{"compound": "hexagonal Ti₂Hf₃CN₄", "space_group": "P6̄m2, #187", "method": "rev-vdW-DF2", "unit cell volume (10 atoms) [Å³]": 112.5}
{"compound": "tetragonal Rb₂CaBr₂I₂", "space_group": "I4/mmm, #139", "method": "rev-vdW-DF2", "unit cell volume [Å³]": 584.7, "number of atoms in the cell": 14}
{"compound": "Zr3TaCN3", "space_group": "Amm2", "method": "PET-MAD-S 1.6 (machine-learned potential)", "unit-cell volume [Å³]": 191.8, "number of atoms in the cell": 16}
{"compound": "BaO", "space_group": "F-43m", "method": "r2SCAN", "unit cell volume (8 atoms) [Å³]": 208.0, "volume per atom [Å³]": 26.00}
{"compound": "monoclinic HfRu₃N₄", "space_group": "C2/m, #12", "method": "r2SCAN", "cell volume (16 atoms) [Å³]": 165.0}
{"compound": "hexagonal Sc₈Ru", "space_group": "P6̄2m, #189", "method": "PBEsol", "unit cell volume [Å³]": 195.8, "number of atoms in the cell": 9}
{"compound": "trigonal Co₅NiCu₄", "space_group": "P3m1, #156", "method": "HSEsol", "cell volume V [Å³]": 111.7, "number of formula units Z": 1}
{"compound": "tetragonal Cs₃MnCl₅", "space_group": "I4/mcm, #140", "method": "HISS", "volume of the conventional unit cell [Å³]": 1289, "number of formula units Z": 4}
{"compound": "InGa2BP3Sb", "space_group": "Amm2", "method": "PBEsol", "conventional cell volume [Å³]": 332.6, "number of atoms in the cell": 16}
{"compound": "cubic SnCl₂", "space_group": "Fm3̄m, #225", "method": "r2SCAN+rVV10", "unit cell volume [Å³]": 324.1, "number of atoms in the cell": 12, "volume per atom [Å³]": 27.01}
{"compound": "tetragonal zircon BiVO4", "space_group": "I41/amd", "method": "PET-OMAD-S (machine-learned potential)", "unit cell volume (Z = 4) [Å³]": 341.1}
{"compound": "α-Fe₂O₃", "method": "HSE06+D3", "volume of the conventional unit cell (hexagonal axes, 30 atoms) [Å³]": 297.0}
{"compound": "tetragonal Be₂AuGaSe₄", "space_group": "I4̄2m, #121", "method": "MACE-MPA-0+D3(BJ) (machine-learned potential)", "conventional cell volume [Å³]": 325.5, "number of formula units Z": 2}
{"compound": "cubic BaCaCoWO₆", "space_group": "F4̄3m, #216", "method": "PET-OMat-S (machine-learned potential)", "unit-cell volume (40 atoms) [Å³]": 527.7}
{"compound": "TiRhAuSn", "space_group": "F-43m", "method": "PBEsol", "cell volume [Å³]": 266.8, "number of formula units Z": 4}
{"compound": "orthorhombic Mg₅BeNiO₈", "space_group": "Immm, #71", "method": "PBEsol", "unit-cell volume [Å³]": 275.7, "number of atoms in the cell": 30}